First-principles data

Si<sub>2</sub>Ge<sub>3</sub>C (space group Imm2, no. 44) by PBEsol -> E<sub>form</sub> 0.30 eV per atom
BaSr (space group P-6m2, no. 187) by PBEsol -> E<sub>form</sub> 0.01 eV per atom
Y<sub>5</sub>HfAs<sub>6</sub> (space group C2/m, no. 12) by r2SCAN -> E<sub>form</sub> -1.70 eV per atom
ScZrCu<sub>4</sub>Ga<sub>2</sub> (space group P-6m2, no. 187) by r2SCAN -> E<sub>form</sub> -0.39 eV per atom